Simulation summary

Calculations on O3-NaCoO₂ (R-3m, #166) with HSE06+BSE yield an energy of the lowest bright exciton of 3.681 eV.

With HSE06+BSE, we obtain for NiCdF₆ (R-3, #148) (uniaxial [0001] strain of +2%, laterally clamped) an energy of the lowest bright exciton of 2.949 eV.

With G0W0+BSE, we obtain for C5FeO5 (C2/c) an energy of the lowest bright exciton of 3.781 eV and a refractive index at 589 nm with excitons of 1.713.

With G0W0+BSE, we obtain for PdCdF₆ (R-3, #148) an energy of the lowest bright exciton of 3.952 eV.